Simulation summary

HfTiSi (P4/nmm) by r2SCAN => shortest Ti–Ti distance 2.66 Å, minimum Ti–Si interatomic distance 2.67 Å, minimum Hf–Si interatomic distance 2.76 Å
Ca₂O₆PaY (R3, rhombohedral) by r2SCAN => minimum Pa–O interatomic distance 2.18 Å, minimum Y–O interatomic distance 2.24 Å, minimum Ca–O interatomic distance 2.32 Å
Na2NiTeO6 (P-31c) by r²SCAN+U => minimum Ni–O interatomic distance 1.88 Å, minimum Te–O interatomic distance 1.94 Å, minimum Na–O interatomic distance 2.27 Å
In₆Pt₄Sr (I-42m, tetragonal) by r2SCAN => minimum Pt–In interatomic distance 2.64 Å, minimum Sr–Pt interatomic distance 3.32 Å